First-principles data

Zr₂SiAsS₂ (P4̄m2, No. 115); r2SCAN meta-GGA; ⟨V_Bader⟩(Zr) 13.1 Å³; ⟨V_Bader⟩(Si) 16.6 Å³; ⟨V_Bader⟩(As) 19.8 Å³; ⟨V_Bader⟩(S) 21.7 Å³